Simulation summary

compound, symmetry, case, functional, theoretical band gap [eV]
In₃GaSe₂S₂, "Cm, no. 8", at 3 GPa, B1WC, 1.49